| crystal | symmetry | theory | result |
|---|---|---|---|
| ordered Hg0.4Zn0.6O | #7 | r2SCAN+rVV10 | heat of formation -1.16 eV/atom |
| AlGaP2 | #115 | HSE06 | ε_inf 8.05; refractive index 2.84; optical anisotropy Δn 0.002; below-bandgap Fresnel reflectance 0.229; electronic polarizability volume 13.7 Å³ per formula unit |